First-principles data

| crystal | space group | system | method | remark | result |
|---|---|---|---|---|---|
| Ba2InO3F | P4/nmm | - | r2SCAN meta-GGA | - | averaged Ba self-IFC 101 N/m; averaged In self-IFC 301 N/m; averaged O self-IFC 137 N/m; averaged F self-IFC 32 N/m |
| cubic YP(100) deposited on tetragonal Rb₂HgO₂(001), lattice match 2 | - | - | r²SCAN+rVV10 | this method failed a lab check: work of separation | work per unit area to separate the interface into two free surfaces 0.227 J/m^2 |
| Ni3CuAl2 | P4/mmm | - | HSEsol+SOC | - | calculated energy band gap 0.00 eV |
| trigonal NiPo₂ | P3̄m1, no. 164 | - | r²SCAN+rVV10 | - | bare Drude plasma energy 5.40 eV; lowest bare plasma energy over all polarisations 4.83 eV; lowest plasmon energy ħω_pl 17.35 eV; −ε′/ε″ (633 nm) 0.78; fraction of incident sunlight absorbed by an opaque specimen 32 %; visible transmittance T_vis at a film thickness of 10 nm 27 % |
| tetragonal FrH₄Rb₃ | I4/mmm, no. 139 | - | r²SCAN+rVV10 | - | energy separation between the two highest valence bands 0.17 eV |
| K2Pb2Ge2O7 | P-3 | electrons | HSE06 + SOC | - | Seebeck coefficient at room temperature and a carrier concentration of 1e+18 cm⁻³ -491 μV K⁻¹; Seebeck coefficient at room temperature and a carrier concentration of 1e+19 cm⁻³ -296 μV K⁻¹; Seebeck coefficient at room temperature and a carrier concentration of 1e+20 cm⁻³ -123 μV K⁻¹; Seebeck coefficient at room temperature and a carrier concentration of 1e+21 cm⁻³ -40 μV K⁻¹ |
| monoclinic calcium metavanadate | C2/m, no. 12 | under biaxial strain of -4.5% in the (001) plane | RS-DDH | - | calculated energy band gap 5.45 eV |
| cubic Ga₃LaRu | Pm3̄m, no. 221 | - | r2SCAN meta-GGA | metallic, and in good metals electrons carry most of the heat | B/G 1.90; longitudinal wave velocity 4.81 km s⁻¹; transverse speed of sound 2.68 km s⁻¹; average sound velocity 2.98 km s⁻¹; θD 333 K; glass limit of κ_lat 0.79 W/(m·K) |
| orthorhombic SnTi₂Zn₃ | Cmcm, no. 63 | - | r2SCAN meta-GGA | - | atomic volume 16.1 Å3/atom |
| rhombohedral Ag₃Br₈Ce | R3̄m, no. 166 | - | r²SCAN+rVV10 | - | enthalpy of formation -0.94 eV atom⁻¹ |
| α-neodymium metaborate | - | point defect Oᵢ | HSE06 hybrid DFT | further charges may be stable; 4f levels left out | transition level (2-/0) above Ev 2.10 eV; transition level (2-/0) below Ec 5.28 eV |
| trigonal Bi₄CaMg₅ | P3̄m1, no. 164 | - | r²SCAN+rVV10 | - | effective mass of electrons in the (001) plane 0.23 m0; c-axis electron effective mass 0.59 m0 |
| orthorhombic AgCa₃Pd₂ | Cmmm, no. 65 | - | r2SCAN meta-GGA | - | distance between the nearest calcium and palladium atoms 3.03 Å; distance between the nearest calcium and silver atoms 3.09 Å |
| Nb2Au | Fmmm | - | r2SCAN meta-GGA | - | L* 82; CIELAB a* (+ red, − green) 2; colour coordinate b* 2; C*ab 3 |
| monoclinic Ag₂GaInSe₂Te₂ | C2, no. 5 | holes | HSE06 + SOC | - | max. power factor/τ (T = 300 K) 6.2 ×10¹⁰ W/(m K² s); max. power factor/τ (T = 600 K) 19 ×10¹⁰ W/(m K² s); max. power factor/τ (T = 900 K) 32 ×10¹⁰ W/(m K² s) |
| monoclinic MoO₈P₂Sn | C2/m, no. 12 | - | r²SCAN+U | - | ΔE to next VB (same spin) 0.23 eV |
| ScAuGe | P63mc | +1% uniaxial strain along [11-20] | DFT-LDA | - | D(E) averaged from about 0.2 eV below to about 0.2 eV above EF 0.305 states/eV per atom; strain-induced change in total energy 0.716 meV/atom; σ (uniaxial, tension positive) 1.321 GPa |
| tetragonal La₄MgZn₅ | P4/mmm, no. 123 | - | r2SCAN meta-GGA | - | μ0M 0.005 T; spin polarization P at the Fermi energy -4 % |
| cubic Ba₄Bi₃NaO₁₂ | Im3̄m, no. 229 | - | r2SCAN meta-GGA | - | B/G 1.66; longitudinal wave velocity 5.02 km s⁻¹; transverse speed of sound 2.90 km s⁻¹; average sound velocity 3.22 km s⁻¹; θD 383 K; glass limit of κ_lat 0.96 W/(m·K) |
| monoclinic Al₆GeHf₂ | C2/m, no. 12 | - | r2SCAN meta-GGA | - | mean Hf Bader volume 16.2 Å^3; mean Al Bader volume 16.9 Å^3; mean Ge Bader volume 21.1 Å^3 |
| tetragonal MoPt₆Zn | P4/mmm, no. 123 | - | r2SCAN meta-GGA | metallic, and in good metals electrons carry most of the heat | κel at room temperature from the Wiedemann–Franz relation 23 W/(m·K); B/G 2.62; longitudinal wave velocity 4.57 km s⁻¹; transverse speed of sound 2.30 km s⁻¹; average sound velocity 2.58 km s⁻¹; θD 311 K; glass limit of κ_lat 0.84 W/(m·K) |
| orthorhombic Ge₆Mo₂Nb | C222, no. 21 | - | r2SCAN meta-GGA | - | bare Drude plasma energy 2.50 eV; lowest bare plasma energy over all polarisations 2.40 eV; lowest plasmon energy ħω_pl 20.01 eV; fraction of incident sunlight absorbed by an opaque specimen 45 %; visible transmittance T_vis at a film thickness of 10 nm 13 %; width of the hyperbolic region 0.00 eV |
| rhombohedral AgF₃Hg | R3c, no. 161 | - | r2SCAN meta-GGA | - | calculated minimum direct band gap with spin-orbit coupling 0.17 eV |
| cubic AgAlGa | F4̄3m, no. 216 | - | r2SCAN meta-GGA | - | volumetric mass density 6.09 g/cm³; energy above the lowest-energy combination of other phases 77 meV/atom; atomisation energy per atom 3.05 eV atom⁻¹; electronic DOS g(EF) 0.30 per eV per atom |